Calculated properties

Sc3MgC (scandium magnesium carbide) (Pm-3m, No. 221) by r2SCAN → scattering efficiency of the strongest Raman line 0 ×10⁻⁹ per cm per sr, Raman efficiency (total) 0 ×10⁻⁹ per cm per sr
Mn3SnC (Pm-3m) by r2SCAN → scattering efficiency of the strongest Raman line 0 ×10⁻⁹ per cm per sr, Raman efficiency (total) 0 ×10⁻⁹ per cm per sr